compound & symmetry & method & result \\
\hline
In$_{2}$AlAs$_{2}$Sb & No. 156 & MACE-MPA-0 (machine-learned potential) & unit cell volume (Z = 1) 177.5 Å³ \\
h-BN & - & rev-vdW-DF2 & cell volume 35.72 Å³; number of atoms in the cell 4 \\
Pu$_{2}$Tl$_{3}$ & No. 139 & r2SCAN & unit-cell volume 279.2 Å³; number of formula units Z 2; volume per atom 27.92 Å³ \\
Ru$_{5}$Rh$_{3}$ & No. 38 & r2SCAN & cell volume (Z = 2) 217.0 Å³; volume per atom 13.56 Å³ \\
Sn$_{5}$SiC$_{6}$ & No. 157 & PBEsol & volume of the unit cell (12 atoms) 177.4 Å³ \\
Na$_{2}$MgSiS$_{4}$ & No. 121 & PET-MAD-S 1.6+D3(BJ) (machine-learned potential) & cell volume (Z = 2) 312.1 Å³ \\
CsBiSe$_{2}$ & No. 166 & r²SCAN+rVV10 & volume of the conventional unit cell (hexagonal axes, 12 atoms) 402.2 Å³ \\
HgCdF6 & R-3 & r2SCAN & conventional cell volume (hexagonal axes) 356.2 Å³; number of atoms in the cell 24; volume per atom 14.84 Å³ \\
HfTaRe & Imma & r2SCAN & unit cell volume 221.0 Å³; number of atoms in the cell 12 \\
NbNi$_{3}$ & No. 194 & PBEsol & cell volume 94.98 Å³; number of atoms in the cell 8 \\
Sc2InN3 & C2/c & CHGNet 0.3.0 (machine-learned potential) & volume of the conventional unit cell (Z = 4) 287.4 Å³ \\
Th$_{9}$PaO$_{20}$ & No. 2 & r2SCAN & volume of the unit cell 437.1 Å³; number of atoms in the cell 30 \\